Q: What does HSE06 give for S on O's site in amorphous Si2N2O (mean over sites) (remark: this method missed its lab check in oxides; a learned potential made the glass; only 3 of 6 sites gave a value)?
A: The vertical CTL (+2 → +1) vs. VBM is 2.22 eV, the vertical charge transition level below the CBM, charge +2 to +1 is 2.30 eV, the vertical CTL (+1 → 0) vs. VBM is 1.14 eV and the vertical charge transition level below the CBM, charge +1 to 0 is 3.71 eV.

Q: What does HSE06 give for a rhodium atom occupying an aluminum site in non-crystalline Al2O3 (site-to-site average) (remark: this method missed its lab check; a learned potential made the glass; often inside a band)?
A: The vertical CTL (-1 → -2) vs. VBM is 6.07 eV and the vertical charge transition level below the CBM, charge -1 to -2 is -0.57 eV.

Task: estimate the HSE06 result for a fluorine atom occupying a nitrogen site in non-crystalline SiN1.333 (site-to-site average) (remark: this method missed its lab check in oxides; a learned potential made the glass; only 2 of 6 sites gave a value).
Answer: vertical CTL (+1 → 0) vs. VBM 2.32 eV and vertical charge transition level below the CBM, charge +1 to 0 1.86 eV

Q: What does HSE06 give for an iron atom occupying a zirconium site in non-crystalline ZrO2 (site-to-site average) (remark: this method missed its lab check; a learned potential made the glass; only 3 of 6 sites gave a value)?
A: The vertical CTL (-3 → -2) vs. VBM is 3.96 eV and the vertical charge transition level below the CBM, charge -3 to -2 is 1.27 eV.

Q: What does HSE06 give for copper in an interstitial position in non-crystalline Y2O3 (site-to-site average) (remark: this method missed its lab check; a learned potential made the glass; only 2 of 5 sites gave a value)?
A: The vertical CTL (+2 → +3) vs. VBM is -0.63 eV and the vertical charge transition level below the CBM, charge +2 to +3 is 5.83 eV.